First-principles data

Rb₂CaZn₂Se₂S₂ in Cm, monoclinic was studied in r²SCAN+D4, where its cell volume equals 474.1 Å³ and its number of atoms in the cell equals 18.
Within DFT-PBE, AlBAs₂ in R3m, rhombohedral is found to have a cell volume (hexagonal axes, Z = 3) of 224.4 Å³ and a volume per atom of 18.70 Å³.
Within MACE-MPA-0 (machine-learned potential), LaY₂In in I4̄m2, tetragonal is found to have a cell volume (Z = 2) of 240.4 Å³.
Within CHGNet 0.3.0 (machine-learned potential), β-Sn is found to have a cell volume of 120.5 Å³ and a number of atoms in the cell of 4.